* Ba1 Bi2 Li4 in No. 166: SCAN+rVV10 calculated minimum direct band gap 0.990 eV
* film of NbRh on Si (110): r2SCAN with HSE06 band edges (remark: this method failed its lab check) n-type SBH 0.59 eV, p-type SBH 0.52 eV
* Cs1 O2 Tl1 in No. 166: DFT-r2SCAN C11 119 GPa, C12 87.7 GPa, C13 42.7 GPa, C33 139 GPa, C44 24.0 GPa, C14 -7.6 GPa
* La1 Mn1 P2 Rh1 in No. 119: DFT-r2SCAN electric field gradient (EFG) Vzz at lanthanum nuclei -1.87 ×10²¹ V/m², electric field gradient asymmetry η at the lanthanum nucleus 0.90, magnitude of e²qQ/h at the La site 9.32 MHz, highest NQR transition frequency for La 1.82 MHz, electric field gradient (EFG) Vzz at manganese nuclei 1.90 ×10²¹ V/m², electric field gradient asymmetry η at the manganese nucleus 0.07
* Cs3 Dy1 S6 Tb2 in No. 12, zirconium atom occupying a dysprosium lattice site, defect formation energy minimized over growth conditions: r2SCAN+rVV10 with HSE06 band edges (remark: further charges may be stable) ΔEf(q = +1) with the Fermi energy at the VBM -2.01 eV, ΔEf(q = 0) with the Fermi energy at the VBM 0.49 eV, ΔEf(q = -1) with the Fermi energy at the VBM 3.65 eV, ΔEf(q = -2) with the Fermi energy at the VBM 7.39 eV
* Ga2 La1 Y1 Zn2 in No. 164: DFT-r2SCAN volume per atom 21.7 Å^3/atom
* Al5 Ni4 Zn1 in No. 123: DFT-r2SCAN imaginary part of the interband dielectric function at 0.5 eV 73, imaginary part of the interband dielectric function at 0.75 eV 24, imaginary part of the interband dielectric function at 1 eV 17, imaginary part of the interband dielectric function at 1.25 eV 31, imaginary part of the interband dielectric function at 1.5 eV 31, imaginary part of the interband dielectric function at 2 eV 15
* Ba1 O6 Pd1 Rh1 in No. 149: DFT-r2SCAN C11 172 GPa, C12 93.6 GPa, C13 62.9 GPa, C33 112 GPa, C44 33.6 GPa, C15 -13.1 GPa